Computed values

LaZrIn₆ (space group No. 123)
functional: r²SCAN
La 5d orbital occupancy per atom: 2.5
band center ε_5d − EF of occupied La states: -2.35 eV
La 4f orbital occupancy per atom: 0.2
band center ε_4f − EF of occupied La states: -1.11 eV
Zr 4d orbital occupancy per atom: 3.2
band center ε_4d − EF of occupied Zr states: -1.99 eV